r2SCAN meta-GGA gives Fe₂PtAu in Pmmm, orthorhombic a σ_abs/V for a small spherical nanoparticle in water at λ = 400–700 nm of 16 μm²/μm³ and a σ_abs/V for a small spherical nanoparticle in water at λ = 700–1350 nm of 5.1 μm²/μm³.